Computed values

When orthorhombic SrMgAg$_2$ (No. 62) is calculated with r²SCAN, the net magnetic moment μ is 0.00 μB/atom.
When rhombohedral K$_3$AgC$_4$N$_4$ (No. 161) is calculated with GGA-PBEsol (remark: doubtful), the reciprocal of the direction-averaged inverse hole effective mass is 7.626 m₀.
When a GaN channel with an a-Zr$_{0.6}$Mg$_{0.4}$O$_{1.6}$ dielectric is calculated with r2SCAN with hybrid band edges (remark: a learned potential made the glass), the E$_v$(GaN) - E$_v$(Zr$_{0.6}$Mg$_{0.4}$O$_{1.6}$) is 1.246 eV.
When cubic HfPdCu$_4$ (No. 216) is calculated with r²SCAN, the elastic tensor component C$_{11}$ is 272 GPa, the elastic tensor component C$_{12}$ is 126 GPa and the elastic tensor component C$_{44}$ is 66.9 GPa.
When tetragonal Y$_2$Pd$_4$ZnGa$_3$ (No. 115) is calculated with r²SCAN, the imaginary dielectric function ε$_2$ (interband only) at 0.5 eV is 93, the imaginary dielectric function ε$_2$ (interband only) at 0.75 eV is 53, the imaginary dielectric function ε$_2$ (interband only) at 1 eV is 38, the imaginary dielectric function ε$_2$ (interband only) at 1.25 eV is 25, the imaginary dielectric function ε$_2$ (interband only) at 1.5 eV is 16 and the imaginary dielectric function ε$_2$ (interband only) at 2 eV is 9.6.
We ran r²SCAN on the 189Os Mössbauer spectrum of C14 CeOs$_2$ (No. 194) and found that its average isomer shift relative to a ¹⁸⁹Ir source is -1.46 mm/s.
When interstitial In in LiInSe2 (Pna21) is calculated with r2SCAN+rVV10 with HSE06 band edges, the unpaired electron number in the q = +3 state is 0.00, the unpaired electron number in the q = +2 state is 1, the unpaired electron number in the q = +1 state is 0.00 and the unpaired electron number in the q = -1 state is 0.00.
When tetragonal Sr$_2$MgZnP$_2$F$_2$ (No. 115) (periodic 1/1 multilayer) is calculated with PET-MAD-S 1.6+D3(BJ) (machine-learned potential), the Θ$_D$ (elastic) is 382.6 K.
When triclinic C$_{22}$H$_{22}$Cl$_2$CuN$_2$O$_8$S$_2$ (No. 2) is calculated with r2SCAN+rVV10, the ΔE$_{hull}$ is 495 meV per atom, the E$_{coh}$ per atom is 4.59 eV/atom and the density is 1.79 g/cc.
When Na on Ca's site in Ca4P6O19 (P-1) (site 2i at 0.19 0.01 0.63) is calculated with HSE (remark: further charges may be stable), the acceptor ionization energy (0/-) is 1.04 eV and the E$_c$ − ε(0/-) is 6.39 eV.
We ran r²SCAN on orthorhombic BaAuSeF (No. 67) and found that its incompressibility is 50 GPa.
We ran r²SCAN on a (201)-oriented tetragonal TlCuZn$_{14}$S$_{16}$ surface (No. 115) (remark: may be polar) and found that its E$_{surf}$ is 0.63 J m-2.